DFT results

Calculations on La₃AlC₃ (#51) with r²SCAN+rVV10 yield an energy above the ground-state hull of 0.0 meV atom⁻¹, an E_coh per atom of 6.03 eV per atom, a density of states at the Fermi level of 0.48 per eV per atom, an unenhanced Sommerfeld coefficient γ of 7.91 mJ/(mol K²) and a mass density of 5.24 g/cm^3.